First-principles data

Q: What does r2SCAN+rVV10 give for Fr2O (space group Fd-3m)?
A: The cell volume V is 1651 Å³ and the number of atoms in the cell is 48.